Calculated properties

type-II clathrate Ge in Fd-3m | r2SCAN | molar heat capacity at constant volume at 50 K 6.3 J/(mol K) | molar heat capacity at constant volume at 100 K 14.2 J/(mol K) | molar heat capacity at constant volume at 200 K 21.0 J/(mol K) | molar heat capacity at constant volume at 298 K 23.0 J/(mol K) | molar heat capacity at constant volume at 600 K 24.4 J/(mol K) | molar heat capacity at constant volume at 1000 K 24.8 J/(mol K); vs measured: Ge (diamond cubic, Fd-3m): heat capacity = 22.2 J/(mol K) (293 K)
KNiSnS3 in P21/m | r2SCAN | convex hull distance ΔE_hull 54 meV atom⁻¹ | cohesive energy 3.68 eV/atom | N(EF) 0.15 per eV per atom | unrenormalised electronic heat capacity coefficient 2.04 mJ/(mol K²) | ρ 3.67 g/cm^3 | ΔHf (incl. SOC) -0.735 eV/atom
Ni3CrS4 in P-43m | r2SCAN | convex hull distance ΔE_hull 73 meV atom⁻¹ | cohesive energy 4.24 eV/atom | N(EF) 0.71 per eV per atom | unrenormalised electronic heat capacity coefficient 13.36 mJ/(mol K²) | ρ 4.27 g/cm^3
Ni4Pt7Al in P-1 | r2SCAN | convex hull distance ΔE_hull 81 meV atom⁻¹ | cohesive energy 5.42 eV/atom | N(EF) 0.84 per eV per atom | unrenormalised electronic heat capacity coefficient 23.9 mJ/(mol K²) | ρ 16.35 g/cm^3 | ΔHf (incl. SOC) -0.244 eV/atom
CaMg3Zn in P21/m | r2SCAN | convex hull distance ΔE_hull 17 meV atom⁻¹ | cohesive energy 1.86 eV/atom | N(EF) 0.46 per eV per atom | unrenormalised electronic heat capacity coefficient 5.45 mJ/(mol K²) | ρ 2.44 g/cm^3
Fe2P in I4/mcm | PBEsol+DMFT | Sommerfeld coefficient γ 36.87 mJ/(mol K²)
PuFeH5 in Immm | r2SCAN | convex hull distance ΔE_hull 65 meV atom⁻¹ | cohesive energy 3.07 eV/atom | N(EF) 0.44 per eV per atom | unrenormalised electronic heat capacity coefficient 7.35 mJ/(mol K²) | ρ 9.08 g/cm^3 | ΔHf (incl. SOC) -0.273 eV/atom
Cu5AgP in P4/mmm | r2SCAN | convex hull distance ΔE_hull 82 meV atom⁻¹ | cohesive energy 3.65 eV/atom | N(EF) 0.33 per eV per atom | unrenormalised electronic heat capacity coefficient 5.39 mJ/(mol K²) | ρ 8.21 g/cm^3
La5Ag2In in I4/mcm | r2SCAN | convex hull distance ΔE_hull 24 meV atom⁻¹ | cohesive energy 3.78 eV/atom | N(EF) 1.06 per eV per atom | unrenormalised electronic heat capacity coefficient 20.08 mJ/(mol K²) | ρ 6.77 g/cm^3
AuGaSe2 in P42/m | PBEsol | CP(T = 300 K) 95.12 J/(mol K) | entropy at 298.15 K 172.60 J/(mol K) | static refractive index n(0) averaged over directions 2.420 | signed birefringence (nε − nω) 0.197
Sc3IrCu2 in P-3m1 | r2SCAN | convex hull distance ΔE_hull 0.0 meV atom⁻¹ | cohesive energy 5.09 eV/atom | N(EF) 0.59 per eV per atom | unrenormalised electronic heat capacity coefficient 8.28 mJ/(mol K²) | ρ 7.48 g/cm^3 | ΔHf (incl. SOC) -0.586 eV/atom
W2V2CN3 in Cmmm | PBEsol+DMFT | Sommerfeld coefficient γ 20.520 mJ/(mol K²)
ScPtZn3 in Pm-3m | r2SCAN | convex hull distance ΔE_hull 17 meV atom⁻¹ | cohesive energy 3.45 eV/atom | N(EF) 0.49 per eV per atom | unrenormalised electronic heat capacity coefficient 5.85 mJ/(mol K²) | ρ 9.04 g/cm^3 | ΔHf (incl. SOC) -0.616 eV/atom
Hf2W2C3 in C2/m | r2SCAN | convex hull distance ΔE_hull 87 meV atom⁻¹ | cohesive energy 7.94 eV/atom | N(EF) 0.37 per eV per atom | unrenormalised electronic heat capacity coefficient 6.02 mJ/(mol K²) | ρ 14.14 g/cm^3 | ΔHf (incl. SOC) -0.577 eV/atom
Cu14AuGa in Amm2 | r2SCAN | convex hull distance ΔE_hull 25 meV atom⁻¹ | cohesive energy 3.81 eV/atom | N(EF) 0.30 per eV per atom | unrenormalised electronic heat capacity coefficient 11.4 mJ/(mol K²) | ρ 9.94 g/cm^3 | ΔHf (incl. SOC) -0.017 eV/atom
Sr2MgPd4Sn3 in P-4m2 | r2SCAN | convex hull distance ΔE_hull 17 meV atom⁻¹ | cohesive energy 3.89 eV/atom | N(EF) 0.52 per eV per atom | unrenormalised electronic heat capacity coefficient 12.1 mJ/(mol K²) | ρ 7.09 g/cm^3 | ΔHf (incl. SOC) -0.739 eV/atom